Computed values

PET-OMAD, harmonic (on a structure that the potential relaxed and DFT didn't) gives sodium platinum telluride (Na2PtTe) (space group No. 63) (element: Na) a minimum optical mode frequency at Γ from a machine-learning force field (MLFF, imaginary modes negative) of 61 cm⁻¹, a MLIP highest zone-center phonon frequency without the non-analytical correction of 215 cm⁻¹, a lowest vibrational wavenumber among modes that double the unit cell (machine-learned force field, negative when imaginary) of 25 cm⁻¹, a wavenumber of the largest imaginary mode from a machine-learned force field (written as negative, 0 if absent) of 0 cm⁻¹, a MLIP maximum phonon frequency of 218 cm⁻¹ and a mean phonon frequency ⟨ω⟩ (MLIP) of 121 cm⁻¹.

a learned potential, harmonic, on a structure that the potential relaxed and DFT didn't gives CsCaN3Cl2 (space group Pnma) a minimum optical mode frequency at Γ from a machine-learning force field (MLFF, imaginary modes negative) of -12 cm⁻¹, a MLIP highest zone-center phonon frequency without the non-analytical correction of 2179 cm⁻¹, a lowest vibrational wavenumber among modes that double the unit cell (machine-learned force field, negative when imaginary) of 12 cm⁻¹ and a MLIP maximum phonon frequency of 2205 cm⁻¹.

a learned potential, harmonic, on a structure that the potential relaxed and DFT didn't gives Bi2O2S (space group P-3) a minimum optical mode frequency at Γ from a machine-learning force field (MLFF, imaginary modes negative) of 29 cm⁻¹, a MLIP highest zone-center phonon frequency without the non-analytical correction of 549 cm⁻¹, a lowest vibrational wavenumber among modes that double the unit cell (machine-learned force field, negative when imaginary) of 10 cm⁻¹, a wavenumber of the largest imaginary mode from a machine-learned force field (written as negative, 0 if absent) of 0 cm⁻¹, a MLIP maximum phonon frequency of 566 cm⁻¹ and a mean phonon frequency ⟨ω⟩ (MLIP) of 212 cm⁻¹.

a learned potential, harmonic, on a structure that the potential relaxed and DFT didn't predicts that Au2Cl4F2Hf (space group No. 69) has a minimum optical mode frequency at Γ from a machine-learning force field (MLFF, imaginary modes negative) of 18 cm⁻¹, a MLIP highest zone-center phonon frequency without the non-analytical correction of 453 cm⁻¹, a lowest vibrational wavenumber among modes that double the unit cell (machine-learned force field, negative when imaginary) of 14 cm⁻¹, a wavenumber of the largest imaginary mode from a machine-learned force field (written as negative, 0 if absent) of 0 cm⁻¹, a MLIP maximum phonon frequency of 632 cm⁻¹ and a mean phonon frequency ⟨ω⟩ (MLIP) of 182 cm⁻¹.